First-principles data

r2SCAN run on PON (phosphoryl nitride) in Pmn2_1 finished: volume of the unit cell = 57.48 Å³, number of formula units Z = 2
r2SCAN run on ThTcGaH2 in P6_3/mmc finished: unit cell volume (Z = 2) = 139.8 Å³